Computed values

According to r2SCAN, the Ti-Ta-Bi compound Ti$_4$TaBi$_2$ (#140) has a cell volume of 598.9 Å³ and a number of formula units Z of 4.

At the r2SCAN level, Mn$_3$Ta$_2$O$_8$ (manganese tantalum oxide) (#88) shows a volume of the conventional unit cell of 1237 Å³ and a number of formula units Z of 8.

At the HSE06 level, Na2CdI4 (I-42m) shows a unit cell volume of 683.9 Å³ and a number of formula units Z of 2.

According to PBEsol, InGa$_2$AlO$_6$ (indium gallium aluminum oxide) (#146) has a volume of the unit cell (hexagonal axes, 30 atoms) of 301.6 Å³.

At the HSE06 level, Au4SnSiBi4 (Pm) shows a unit cell volume (10 atoms) of 262.3 Å³.

At the r2SCAN level, Cu$_2$O (copper oxide) (#224) shows a volume of the unit cell of 77.14 Å³ and a number of formula units Z of 2.

At the HSE06 level, CaAlGeO$_4$F (#15) shows a volume of the unit cell of 367.1 Å³ and a number of atoms in the cell of 32.

At the r2SCAN level, the Ti-Ta-Ru compound Ti$_3$TaRu$_4$ (#123) shows a unit cell volume (8 atoms) of 117.9 Å³ and a volume per atom of 14.73 Å³.

According to PBEsol, Cd$_5$SSe$_4$ (#166) has a cell volume V (hexagonal axes) of 656.5 Å³ and a number of formula units Z of 3.

At the r2SCAN+rVV10 level, rock salt PbTe shows a volume of the conventional unit cell (8 atoms) of 273.6 Å³ and a volume per atom of 34.20 Å³.

According to optPBE-vdW, HfCuCd (P4/nmm) has a unit-cell volume (Z = 2) of 115.2 Å³.

According to r2SCAN, Hg$_2$ZnTe$_3$ (mercury zinc telluride) (#44) has a unit cell volume of 395.7 Å³ and a number of formula units Z of 2.

At the MS1 level, BaB$_2$HfO$_6$ (#148) shows a cell volume V (hexagonal axes, 30 atoms) of 393.7 Å³.

According to HSE06, NaCuO$_2$ (sodium copper oxide) (#12) has a cell volume (8 atoms) of 92.56 Å³.

According to HSE06+D3, Mn$_{16}$O$_{48}$AtCl$_{15}$ (#6) has a unit cell volume of 1428 Å³ and a number of formula units Z of 1.

According to rev-vdW-DF2, Re$_3$SSe$_5$ (#8) has a unit cell volume of 360.1 Å³, a number of formula units Z of 2 and a volume per atom of 20.01 Å³.

At the r2SCAN level, the Sc-Pt-Al compound ScPtAl (#62) shows a volume of the conventional unit cell (12 atoms) of 209.5 Å³.

At the r2SCAN level, Li$_6$Mg$_2$Ta$_5$Sb$_5$O$_{30}$ (#1) shows a cell volume V (48 atoms) of 525.1 Å³ and a volume per atom of 10.94 Å³.

According to MS-B86bl, TaPtSi (F-43m) has a unit cell volume (Z = 4) of 211.0 Å³.

At the r2SCAN level, Ni2PdZn2 (I4/mmm) shows a volume of the unit cell (Z = 2) of 122.7 Å³.

According to PBEsol, the La-Ni-Ga compound LaNi$_2$Ga$_5$ (#71) has a unit cell volume (Z = 2) of 263.9 Å³ and a volume per atom of 16.49 Å³.

At the r2SCAN level, Zn$_3$BeSe$_4$ (zinc beryllium selenide) (#160) shows a volume of the unit cell (hexagonal axes) of 512.6 Å³ and a number of formula units Z of 3.

At the HISS level, Ta$_2$O$_5$ (tantalum oxide) (#65) shows a cell volume V (14 atoms) of 190.3 Å³.

At the PBEsol level, TaVSe$_5$ (tantalum vanadium selenide) (#107) shows a cell volume of 505.7 Å³ and a number of formula units Z of 2.